Computed values

r2SCAN+U run on MnNbMoO6 in P42nm finished: formation energy = -2.41 eV/atom
r2SCAN with HSE06 band edges run on Y2Mo3O12 in P-421m, Eu on Y's site finished: number of unpaired electrons in the 0 charge state = 6, number of unpaired electrons in the -1 charge state = 7
r²SCAN run on RhSc3O in I4/mcm, tetragonal finished: μ0M = 0.14 T, spin polarisation at the Fermi level = 8 %
r2SCAN with spin–orbit coupling run on GaLa2N3 in C2/c, monoclinic, n-type carriers finished: (PF/τ)_max (300 K, abs(S) ≥ 100 μV/K) = 9.7 ×10¹⁰ W/(m K² s)
r²SCAN run on MgIrGe in Pnma finished: L* value = 75, a* value = 1, colour coordinate b* = 9, chroma C* = 9
PET-OMAD-S (machine-learned potential) run on ordered Sn0.5Si2.5N4 in F-43m, cubic finished: empirical Vickers hardness estimate = 28.43 GPa, vL (polycrystal) = 10.45 km s⁻¹, polycrystalline transverse sound velocity = 6.234 km s⁻¹, Debye temperature from elastic constants = 984.4 K
r²SCAN run on Sn3InCuAu in P3m1, trigonal, substitutional Ga impurity at the Sn site (site 4 of 6), 1 out of 18 finished: average DOS within approximately ±0.4 eV of the Fermi level = 0.371 states/eV per atom
SCAN+rVV10 run on pyrite-type SiN2, (001) in-plane biaxial strain of -1.2% finished: V/N = 7.1 Å³ per atom